We ran r2SCAN meta-GGA on CaCs4I6 in R-3c, no. 167 and found that its crystallographic density Dx is 3.87 g/cc and its cohesive energy Ec is 2.95 eV/atom.

We ran DFT (PBEsol) on Mo2Y2C3 in C2/m, no. 12 and found that its crystallographic density Dx is 6.66 g/cc, its formation energy with respect to competing phases is -59 meV/atom and its D(EF) is 0.23 per eV per atom.

When In2SbAs in P-4m2, no. 115 is calculated with r2SCAN+rVV10, the crystallographic density Dx is 5.65 g/cc, the formation energy with respect to competing phases is 23 meV/atom and the cohesive energy Ec is 3.05 eV/atom.

We ran r2SCAN meta-GGA on CdAg2GeSe2S2 in C2, no. 5 and found that its crystallographic density Dx is 5.257 g/cc, its ⟨dNN⟩ is 2.386 Å, its lattice parameter a is 13.20 Å, its b-axis lattice constant is 5.727 Å, its cell parameter along the c axis is 5.750 Å and its β (conventional cell) is 115.1 deg.

When Zn2Si5O12 in C2, no. 5 is calculated with r2SCAN meta-GGA, the crystallographic density Dx is 3.06 g/cc, the formation energy with respect to competing phases is 52 meV/atom and the cohesive energy Ec is 5.87 eV/atom.

When amorphous Co–Zr (82 at.% Co and 18 at.% Zr) is calculated with r2SCAN meta-GGA (remark: a learned potential made the glass), the dens. is 8.361 g/cc, the ⟨CN⟩ is 12.43, the mean nearest-neighbour bond distance is 2.630 Å and the formation energy is -0.019 eV/atom.

We ran r2SCAN meta-GGA on amorphous Fe–W–Ta (79 at.% Fe, 13 at.% W and 8 at.% Ta) (remark: a learned potential made the glass) and found that its mass density ρm is 10.6 g/cc.

We ran r2SCAN meta-GGA on VMg2O3 in I4/mmm, no. 139 and found that its crystallographic density Dx is 4.28 g/cc, its formation energy with respect to competing phases is 29 meV/atom and its cohesive energy Ec is 5.48 eV/atom.

When Tl3NbSe4 in I-43m is calculated with r2SCAN meta-GGA, the crystallographic density Dx is 6.73 g/cc, the formation energy with respect to competing phases is -57 meV/atom and the cohesive energy Ec is 3.56 eV/atom.

When CuSrBa in Pm, no. 6 is calculated with r2SCAN+rVV10, the crystallographic density Dx is 3.71 g/cc.

When HfSi2GeO8 in Cmm2, no. 35 is calculated with r2SCAN meta-GGA, the crystallographic density Dx is 6.463 g/cc, the ⟨dNN⟩ is 1.816 Å, the lattice parameter a is 6.114 Å, the b-axis lattice constant is 6.326 Å, the cell parameter along the c axis is 5.783 Å and the average distance from the Si site to its 6 nearest neighbors is 1.814 Å.

We ran r2SCAN meta-GGA on Co4AsP3O4 in Cm, no. 8 and found that its crystallographic density Dx is 5.927 g/cc, its ⟨dNN⟩ is 1.806 Å, its lattice parameter a is 8.379 Å, its b-axis lattice constant is 6.242 Å, its cell parameter along the c axis is 6.526 Å and its β (conventional cell) is 129.9 deg.

When TlFeO(CO3) in Pbca is calculated with r2SCAN+U, the crystallographic density Dx is 5.76 g/cc and the formation energy with respect to competing phases is 41 meV/atom.

When Th3BiN3 in C2/m, no. 12 is calculated with r2SCAN meta-GGA, the crystallographic density Dx is 10.21 g/cc, the formation energy with respect to competing phases is -28 meV/atom and the cohesive energy Ec is 6.68 eV/atom.

When amorphous Ga–Si–Te–Se (19 at.% Ga, 11 at.% Si, 51 at.% Te and 19 at.% Se) is calculated with r2SCAN+rVV10 (remark: a learned potential made the glass), the dens. is 4.798 g/cc, the modulus of elasticity is 20.626 GPa, the ⟨CN⟩ is 2.813, the mean nearest-neighbour bond distance is 2.568 Å and the formation energy is -0.214 eV/atom.

We ran r2SCAN+U on VTiMnO4 in P4_122, no. 91 and found that its crystallographic density Dx is 4.57 g/cc and its formation energy with respect to competing phases is -12 meV/atom.

When Pd4Co3 in C2/m, no. 12 is calculated with r2SCAN meta-GGA, the crystallographic density Dx is 10.57 g/cc, the formation energy with respect to competing phases is 56 meV/atom, the cohesive energy Ec is 4.33 eV/atom and the D(EF) is 0.68 per eV per atom.

We ran r2SCAN+rVV10 on Ge3SiS8 in C2, no. 5 and found that its crystallographic density Dx is 2.88 g/cc, its formation energy with respect to competing phases is 19 meV/atom and its cohesive energy Ec is 3.92 eV/atom.

We ran r2SCAN meta-GGA on HgAgS in C2/m, no. 12 and found that its crystallographic density Dx is 7.80 g/cc, its formation energy with respect to competing phases is 3 meV/atom and its cohesive energy Ec is 2.25 eV/atom.

When Li2B4O7 in I4_1cd, no. 110 is calculated with r2SCAN meta-GGA, the crystallographic density Dx is 2.41 g/cc, the formation energy with respect to competing phases is 1 meV/atom and the cohesive energy Ec is 6.27 eV/atom. Measurements on Li2B4O7 (I41cd) find a density of 2.44 g/cm³ (single crystal).

We ran r2SCAN meta-GGA on CaF2 in P42/mnm and found that its crystallographic density Dx is 2.707 g/cc, its ⟨dNN⟩ is 2.252 Å, its lattice parameter a is 5.177 Å, its cell parameter along the c axis is 3.575 Å and its average distance from the F site to its 3 nearest neighbors is 2.268 Å. Measurements on CaF2 (fluorite, Fm-3m) find a density of 3.2 g/cm³.

When Hf4TiN4 in I4/m is calculated with r2SCAN meta-GGA, the crystallographic density Dx is 12.1 g/cc.

When Bi3PbTe2 in P-3m1, no. 164 is calculated with r2SCAN+rVV10, the crystallographic density Dx is 9.00 g/cc, the formation energy with respect to competing phases is 112 meV/atom, the cohesive energy Ec is 2.75 eV/atom and the D(EF) is 0.62 per eV per atom.

We ran r2SCAN+U on CoCu5Ca2O8 in P-4m2, no. 115 and found that its crystallographic density Dx is 5.61 g/cc and its formation energy with respect to competing phases is 30 meV/atom.